Q: What does r²SCAN+U give for Al₂MoO₆ (space group P4₂/mnm, tetragonal)?
A: The 4-phonon to total scattering rate ratio τ_4ph⁻¹/τ_tot⁻¹ for heat-carrying modes (phonon BTE, r2SCAN+U, 300 K) is 4.1 %.

Task: estimate the r²SCAN+U result for Ni5O8 (space group R-3m) (temperature: 300).
Answer: 4-phonon to total scattering rate ratio τ_4ph⁻¹/τ_tot⁻¹ for heat-carrying modes (phonon BTE, r2SCAN+U, 300 K) 2.9 % and phonon mean free path at 50% cumulative lattice thermal conductivity at room temperature (BTE, r2SCAN+U) 78.3 nm